At the DFT (r2SCAN) level, tetragonal SrTaRh₂ (P4/mmm) shows an energy above hull of 97 meV/atom, a cohesive energy of 5.54 eV/atom, a states at Fermi level of 0.82 per eV per atom, an unenhanced Sommerfeld coefficient of 7.68 mJ/(mol K²), a density of 10.1 g/cm³ and a formation energy with spin-orbit coupling of -0.388 eV/atom. At the r2SCAN+rVV10 level, orthorhombic Fr₂CrAs₂ (Ibam) shows an energy above hull of 23 meV/atom, a states at Fermi level of 0.67 per eV per atom, an unenhanced Sommerfeld coefficient of 7.90 mJ/(mol K²), a density of 5.86 g/cm³ and a formation energy with spin-orbit coupling of -0.446 eV/atom.